Computed values

GGA-PBEsol gives Ga3InV (space group R-3m) a cell volume V (hexagonal axes, 15 atoms) of 301.6 Å³.
r2SCAN+D3(BJ) predicts that H3Se2 (space group P1) (remark: doubtful: two programs disagree under rev-vdW-DF2) has a cell volume V of 170.2 Å³ and a number of atoms in the cell of 10.
DFT-LDA predicts that GaInBi4Sb2Te12 (space group Pm) has a cell volume V of 631.7 Å³ and a number of atoms in the cell of 20.
DFT-LDA predicts that TiN (titanium(III) nitride) has a cell volume V (Z = 4) of 73.14 Å³.
GGA-PBE predicts that PbK2SiTe4 (space group C2/m) has a cell volume V of 548.7 Å³, a number of atoms in the cell of 16 and a volume per atom of 34.29 Å³.
DFT-LDA predicts that MoTiSi (space group Ima2) has a cell volume V of 171.5 Å³, a number of formula units Z of 4 and a volume per atom of 14.29 Å³.
GGA-PBEsol gives TaBe12 (space group I4/mmm) a cell volume V (Z = 2) of 221.8 Å³.
r²SCAN predicts that VTiLa2N5 (space group Cmc21) has a cell volume V of 490.7 Å³, a number of atoms in the cell of 36 and a volume per atom of 13.63 Å³.
r²SCAN predicts that BaRh2Zn3 (space group Cmcm) has a cell volume V of 464.9 Å³ and a number of formula units Z of 4.
SevenNet-0 (machine-learned potential) predicts that TiAl4 (space group R-3m) has a cell volume V (hexagonal axes) of 246.4 Å³ and a number of formula units Z of 3.
RPBE predicts that Ba2B6O13H4 (space group P21) has a cell volume V of 545.0 Å³ and a number of atoms in the cell of 50.
GGA-PBEsol predicts that La2NiO4 (space group Cmce) has a cell volume V of 362.5 Å³ and a number of atoms in the cell of 28.